Crystal  Symmetry  System  Functional  Remark  Result
Nb₃CuC  Cmcm, #63  -  DFT (r2SCAN)  -  σ_abs/V for a small spherical nanoparticle in water at λ = 400–700 nm 14 μm²/μm³; σ_abs/V for a small spherical nanoparticle in water at λ = 700–1350 nm 4.2 μm²/μm³
K2GeBr4  I4/mmm  -  DFT (LDA)  -  effective mass of electrons 0.17 m_e
GaSb/Al₀.₆₂₅Ga₀.₃₇₅As₀.₀₆₂₅Sb₀.₉₃₇₅ heterojunction, (110) orientation, at the in-plane lattice constant of GaSb  -  -  HSE06+SOC  -  ΔEc (Al₀.₆₂₅Ga₀.₃₇₅As₀.₀₆₂₅Sb₀.₉₃₇₅ relative to GaSb) 0.413 eV; ΔEv (GaSb relative to Al₀.₆₂₅Ga₀.₃₇₅As₀.₀₆₂₅Sb₀.₉₃₇₅) 0.315 eV; calculated band gap Eg of GaSb 0.593 eV; calculated band gap Eg of Al₀.₆₂₅Ga₀.₃₇₅As₀.₀₆₂₅Sb₀.₉₃₇₅ 1.321 eV
RhIrZn₂  Cm, #8  -  DFT (r2SCAN)  -  plasma energy ħω_p 4.96 eV; √⟨v_F²⟩ 6.56 ×10⁵ m/s; interconnect figure of merit ρλ 14.2 ×10⁻¹⁶ Ω m²; minimum unscreened plasma frequency 3.35 eV; ħω_p (max) 5.67 eV; resistivity–mean free path product along the best axis 11.2 ×10⁻¹⁶ Ω m²
Cu6SnWS8  F-43m  at 300 K  DFT (r2SCAN)  -  phonon frequency at which cumulative κ_lat reaches 50% of the total 34 cm^-1; phonon frequency at which cumulative κ_lat reaches 90% of the total 60 cm^-1
FeCo₂Ga₃  P4/mmm, #123  +3% biaxial strain in the (001) plane  MVS  doubtful: the cells may be in different spin or electronic states, so their differences needn't come from the stated change  magnetic moment per atom 0.49 μB/atom
W3Mo3Pt2  P4mm  Mn substituting for W (next to 2 Mo, 4 Pt and 6 W), 1 in 12  r2SCAN+rVV10  -  electronic DOS in a window of about ±0.4 eV centered on the Fermi energy 0.762 states/eV per atom; degree of spin polarisation around EF -3.38 %; total magnetization of the cell 2.596 μB; maximum local spin moment 3.329 μB
AlB₂ (aluminum diboride)  P6/mmm, #191  (11-20) slab, 9.0 Å film  LDA (VWN)  doubtful: it includes the strain energy of another functional's geometry  surface energy γ 2.50 J m-2
Ba₅Cr₃O₁₂F  P6₃, #173  -  r2SCAN+U  -  modulus of elasticity in shear 26.7 GPa; E-modulus 70.3 GPa; Poisson's ratio σ 0.32; crystal density 4.75 g/cm³; inverse volume compressibility 64.1 GPa; universal anisotropy index A^U 0.05
Mg₄Zr₅  I4/mmm, #139  -  DFT (r2SCAN)  -  mean atomic volume 22.6 Å³ per atom
HfTi2Co4As4  Pm  -  hybrid DFT (HSE06)  -  calculated VBM–CBM gap 0.00 eV
Ti₅MoAl₂  I4/mmm, #139  -  DFT (r2SCAN)  -  C11 225 GPa; C12 70.3 GPa; C13 94.1 GPa; C33 196 GPa; C44 72.9 GPa; C66 47.9 GPa
AuScSnSe₃  Pnma, #62  -  r2SCAN+rVV10  -  formation energy -0.97 eV/atom
Ba₃(BO₃)Br₃  P-1, #2  -  r2SCAN+rVV10  -  C11 49.0 GPa; C12 24.6 GPa; C13 31.5 GPa; C22 65.2 GPa; C23 24.8 GPa; C33 59.5 GPa
NaTaTe₂  P6₃/mmc, #194  temperature: 300  Boltzmann equation in PET-MAD, on a structure that the potential relaxed and DFT didn't  -  off-diagonal fraction κOD/κL at room temperature (phonon Boltzmann transport, MLFF) 3.46 %; Γ_4ph/Γ_total of heat-carrying modes (300 K, BTE, ML potential) 9.9 %; phonon mean free path at 50% cumulative lattice thermal conductivity at room temperature (BTE, machine-learning potential) 25.5 nm; lattice thermal conductivity along the a axis at room temperature from the Boltzmann transport equation with a machine learning interatomic potential 5.66 W m⁻¹ K⁻¹; BTE-calculated LTC along the b axis at room temperature using a machine-learning force field (MLFF) 5.66 W m⁻¹ K⁻¹; lattice thermal conductivity along the c axis at room temperature (BTE, MLIP) 1.85 W m⁻¹ K⁻¹
Ba₃B₂S₆  C2/c, #15  -  r2SCAN+rVV10  -  5p orbital population per Ba atom (occupied states) 6.0; VBM-referenced center of mass of the occupied Ba 5p partial DOS -12.10 eV; 2p orbital population per B atom (occupied states) 2.3; 3p orbital population per S atom (occupied states) 4.9; VBM-referenced center of mass of the occupied S 3p partial DOS -2.09 eV
YPd₅Al₂(103) surface  I4/mmm, #139  top layer Pd, then Pd and Pd  DFT (r2SCAN)  -  work function 4.42 eV
La₄Ge₂Te  I-42d, #122  -  DFT (r2SCAN)  -  average Bader volume per La atom 25.5 Å³; average Bader volume per Ge atom 35.9 Å³; average Bader volume per Te atom 39.8 Å³
Sr(BrO₃)₂·H₂O  C2/c, #15  hole carriers  r2SCAN+SOC  The holes are so heavy that they may hop rather than move in bands, which the calculation assumes  maximum S²σ/τ at room temperature 10 ×10¹⁰ W/(m K² s); maximum S²σ/τ at 600 K 11 ×10¹⁰ W/(m K² s); maximum S²σ/τ at 900 K 11 ×10¹⁰ W/(m K² s)
PbSi6C2Ge5  R3m  -  DFT (r2SCAN)  -  mean atomic volume 19.3 Å³ per atom
PoS₂  P-3m1, #164  -  HSE06+D3  -  calculated VBM–CBM gap 0.93 eV
Ba₂PdAl₄Si₃  P-4m2, #115  -  DFT (r2SCAN)  -  density of states at the Fermi energy 0.27 per eV per atom
BaCa₂MgSi₂O₈  P-3, #147  lanthanum-for-calcium substitution, in the growth that favours it most  r2SCAN with HSE06 band edges  further charges may be stable  energy of formation for net charge +1 with the electron chemical potential at the VBM -3.85 eV; energy of formation for net charge -1 with the electron chemical potential at the VBM 8.88 eV; energy of formation for net charge -2 with the electron chemical potential at the VBM 15.26 eV; energy of formation for net charge -3 with the electron chemical potential at the VBM 22.43 eV
TbRe₂SiC  Cmcm, #63  -  DFT (r2SCAN)  -  electric field gradient (EFG) Vzz at carbon nuclei -3.73 ×10²¹ V/m²; electric field gradient asymmetry η at the carbon nucleus 0.34
C₆H₁₂BNO₆  C222₁, #20  -  r2SCAN+SOC  -  SOC-induced valence-band spin splitting 0.00 meV; conduction-band spin splitting 0.00 meV
Ca₃AlO  Pm-3m, #221  +1% uniaxial strain along [110]  SOGGA  doubtful: the k-mesh, or the interpolation on it, may be too coarse  mean atomic volume 22.1 Å³ per atom
Ba₂CaRuO₆  Fm-3m, #225  -  DFT (r2SCAN)  -  calculated energy gap Eg in the insulating spin channel 1.18 eV
Y₄GaGe₃  Pmm2, #25  -  DFT (r2SCAN)  -  ħω_p,a 5.2 eV; b-axis plasma energy 1.9 eV; ħω_p,c 2.6 eV
Ti₀.₅Zr₀.₅  P6₃/mmc, #194  random solid solution  DFT (r2SCAN)  -  average Ti–Ti nearest-neighbor distance 3.02 Å; mean first-shell distance R for Ti–Zr pairs 3.07 Å; average Zr–Zr nearest-neighbor distance 3.13 Å
Li₄Ni₃Ti₃Sn₂O₁₆  P1, #1  -  r2SCAN+U  -  calculated VBM–CBM gap 0.51 eV
aragonite CaCO3  Pnma  Ca vacancy  r2SCAN with HSE06 band edges  further charges may be stable  zero-phonon line (ZPL) for electron capture at q = -1 4.01 eV; lattice reorganization energy λ (e⁻ capture, initial q = -1) 1.45 eV; mean phonon energy ħω for electron capture at q = -1 87 meV; lower limit on the Huang–Rhys factor for electron capture by a center of charge -1 16.6; classical electron capture barrier for charge state -1 1.12 eV; peak emission energy Eem for electron capture at charge -1 (if radiative) 2.55 eV
Sr2Cu2Al3  C2/m  -  DFT (r2SCAN)  -  σ_abs/V for a small spherical nanoparticle in water at λ = 400–700 nm 19 μm²/μm³; σ_abs/V for a small spherical nanoparticle in water at λ = 700–1350 nm 6.6 μm²/μm³